When FrLiTe (space group P4/nmm) is calculated with r²SCAN+rVV10 shifted to the HSE06 gap, the calculated onset–gap separation (E_onset − E_gap) is 0.13 eV, the E_onset (direct absorption, α = 10/μm) is 3.42 eV, the linear absorption coefficient (direct transitions, 589 nm) is 0.00 per μm and the theoretical maximum power conversion efficiency of a 0.5 μm thick solar cell from direct absorption is 7.0 %. We ran r²SCAN shifted to the HSE06 gap on Tl2PtS2 (space group Pbam) and found that its calculated onset–gap separation (E_onset − E_gap) is 0.87 eV, its E_onset (direct absorption, α = 10/μm) is 1.80 eV, its linear absorption coefficient (direct transitions, 589 nm) is 28 per μm and its theoretical maximum power conversion efficiency of a 0.5 μm thick solar cell from direct absorption is 6.3 %. We ran r²SCAN+rVV10 shifted to the HSE06 gap on La2S3 (space group P21/m) and found that its calculated onset–gap separation (E_onset − E_gap) is 0.77 eV, its E_onset (direct absorption, α = 10/μm) is 3.60 eV, its linear absorption coefficient (direct transitions, 589 nm) is 0.00 per μm and its theoretical maximum power conversion efficiency of a 0.5 μm thick solar cell from direct absorption is 6.7 %. We ran r²SCAN+rVV10 shifted to the HSE06 gap on C6H3CsN2O6 (space group P-1) and found that its calculated onset–gap separation (E_onset − E_gap) is 0.11 eV, its E_onset (direct absorption, α = 10/μm) is 2.51 eV, its linear absorption coefficient (direct transitions, 589 nm) is 0.00 per μm and its theoretical maximum power conversion efficiency of a 0.5 μm thick solar cell from direct absorption is 13.4 %. We ran r²SCAN+rVV10 shifted to the HSE06 gap on C10H11N3O2 (space group P-1) and found that its calculated onset–gap separation (E_onset − E_gap) is 0.11 eV, its E_onset (direct absorption, α = 10/μm) is 2.90 eV, its linear absorption coefficient (direct transitions, 589 nm) is 0.00 per μm and its theoretical maximum power conversion efficiency of a 0.5 μm thick solar cell from direct absorption is 7.9 %. When RbAgPbCl6 (space group P312) is calculated with r²SCAN+rVV10 shifted to the HSE06 gap, the calculated onset–gap separation (E_onset − E_gap) is 0.21 eV, the E_onset (direct absorption, α = 10/μm) is 3.03 eV, the linear absorption coefficient (direct transitions, 589 nm) is 0.19 per μm and the theoretical maximum power conversion efficiency of a 0.5 μm thick solar cell from direct absorption is 9.7 %. When orthorhombic perovskite SrPuO3 is calculated with r²SCAN shifted to the HSE06 gap, the calculated onset–gap separation (E_onset − E_gap) is 0.24 eV, the E_onset (direct absorption, α = 10/μm) is 3.15 eV, the linear absorption coefficient (direct transitions, 589 nm) is 0.00 per μm and the theoretical maximum power conversion efficiency of a 0.5 μm thick solar cell from direct absorption is 6.5 %. We ran r²SCAN+rVV10 shifted to the HSE06 gap on K2LiInP2 (space group Ibam) and found that its calculated onset–gap separation (E_onset − E_gap) is 0.17 eV, its E_onset (direct absorption, α = 10/μm) is 2.76 eV, its linear absorption coefficient (direct transitions, 589 nm) is 0.00 per μm and its theoretical maximum power conversion efficiency of a 0.5 μm thick solar cell from direct absorption is 16.8 %. We ran r²SCAN+U shifted to the HSE06 gap on Sc2V4O9 (space group P2/c) and found that its calculated onset–gap separation (E_onset − E_gap) is 0.04 eV, its E_onset (direct absorption, α = 10/μm) is 2.69 eV, its linear absorption coefficient (direct transitions, 589 nm) is 0.00 per μm and its theoretical maximum power conversion efficiency of a 0.5 μm thick solar cell from direct absorption is 14.1 %. When MgTi3V5O16 (space group P1) is calculated with r²SCAN+U shifted to the HSE06 gap, the calculated onset–gap separation (E_onset − E_gap) is 0.26 eV, the E_onset (direct absorption, α = 10/μm) is 1.56 eV, the linear absorption coefficient (direct transitions, 589 nm) is 19 per μm and the theoretical maximum power conversion efficiency of a 0.5 μm thick solar cell from direct absorption is 24.6 %. When Pm2TbHoN4 (space group P2/m) is calculated with r²SCAN shifted to the HSE06 gap (remark: 4f levels left out), the calculated onset–gap separation (E_onset − E_gap) is 0.19 eV, the E_onset (direct absorption, α = 10/μm) is 1.00 eV, the linear absorption coefficient (direct transitions, 589 nm) is 23 per μm and the theoretical maximum power conversion efficiency of a 0.5 μm thick solar cell from direct absorption is 19.5 %. We ran r²SCAN shifted to the HSE06 gap + SOC on Li2ScNpO6 (space group R3) and found that its calculated onset–gap separation (E_onset − E_gap) is 0.02 eV, its E_onset (direct absorption, α = 10/μm) is 3.91 eV, its linear absorption coefficient (direct transitions, 589 nm) is 0.00 per μm and its theoretical maximum power conversion efficiency of a 0.5 μm thick solar cell from direct absorption is 8.3 %. We ran r²SCAN+rVV10 shifted to the HSE06 gap on C11H17N3O4S (space group P-1) and found that its calculated onset–gap separation (E_onset − E_gap) is 0.03 eV, its E_onset (direct absorption, α = 10/μm) is 3.47 eV, its linear absorption coefficient (direct transitions, 589 nm) is 0.00 per μm and its theoretical maximum power conversion efficiency of a 0.5 μm thick solar cell from direct absorption is 1.5 %. When Sr4Bi2S (space group I4/mmm) is calculated with r²SCAN+rVV10 shifted to the HSE06 gap, the calculated onset–gap separation (E_onset − E_gap) is 0.25 eV, the E_onset (direct absorption, α = 10/μm) is 1.64 eV, the linear absorption coefficient (direct transitions, 589 nm) is 21 per μm and the theoretical maximum power conversion efficiency of a 0.5 μm thick solar cell from direct absorption is 24.5 %. We ran r²SCAN+U shifted to the HSE06 gap on Li8Ti4O11 (space group P1) and found that its calculated onset–gap separation (E_onset − E_gap) is 0.14 eV, its E_onset (direct absorption, α = 10/μm) is 1.72 eV, its linear absorption coefficient (direct transitions, 589 nm) is 18 per μm and its theoretical maximum power conversion efficiency of a 0.5 μm thick solar cell from direct absorption is 26.2 %. When RbNaIn2Br6 (space group R3) is calculated with r²SCAN+rVV10 shifted to the HSE06 gap, the calculated onset–gap separation (E_onset − E_gap) is 0.28 eV, the E_onset (direct absorption, α = 10/μm) is 2.39 eV, the linear absorption coefficient (direct transitions, 589 nm) is 0.00 per μm and the theoretical maximum power conversion efficiency of a 0.5 μm thick solar cell from direct absorption is 12.6 %.